First-principles data

With HSEsol, we obtain for cubic Ag2MoO4 a volume of the conventional unit cell of 786.8 Å³ and a number of formula units Z of 8.
With PBEsol, we obtain for cubic SrF2 (Fm-3m) a volume of the unit cell (12 atoms) of 191.8 Å³.
Calculations on Ag3AsO4 (P-43n) with r2SCAN yield a volume of the unit cell (Z = 2) of 231.4 Å³.
Calculations on In2AlGa2As4Sb (No. 8) with r2SCAN yield a unit-cell volume of 523.1 Å³ and a number of formula units Z of 2.
Calculations on MgZnK2F6 (Fm-3m) with HSE06 yield a volume of the unit cell (40 atoms) of 529.7 Å³ and a volume per atom of 13.24 Å³.
Calculations on Mo2O4(AsO4)F (No. 113) with HSE06+D3 yield a cell volume V of 281.3 Å³, a number of formula units Z of 2 and a volume per atom of 11.72 Å³.
With vdW-DF2, we obtain for Li2SO4·H2O (No. 4) a conventional cell volume of 213.2 Å³, a number of formula units Z of 2 and a volume per atom of 10.66 Å³.
Calculations on K2CuAuCl6 (No. 139) with LDA yield a unit-cell volume (Z = 2) of 461.8 Å³.
Calculations on HfNbGe2 (No. 44) with MS-PBEl yield a conventional cell volume (Z = 2) of 152.7 Å³.
With PET-OMat-S (machine-learned potential), we obtain for Ga4P2AsSb (No. 160) a unit cell volume (hexagonal axes) of 570.4 Å³ and a number of formula units Z of 3.
With r2SCAN, we obtain for Mg3Sc4Se8 (C2/m) a unit-cell volume of 648.9 Å³ and a number of atoms in the cell of 30.
With PBEsol, we obtain for AuBi2Sb (No. 166) a unit cell volume (hexagonal axes) of 332.7 Å³, a number of formula units Z of 3 and a volume per atom of 27.73 Å³.
Calculations on Rb2MnV2O7 (No. 136) with r2SCAN+U yield a volume of the unit cell of 873.1 Å³ and a number of atoms in the cell of 48.
With BEEF-vdW, we obtain for antiperovskite Mn4N a unit-cell volume (Z = 1) of 58.36 Å³.
With r2SCAN+D4, we obtain for zincblende CdS a cell volume V (Z = 4) of 201.4 Å³.
Calculations on NaCl-type RbH with r2SCAN yield a volume of the conventional unit cell (8 atoms) of 213.7 Å³.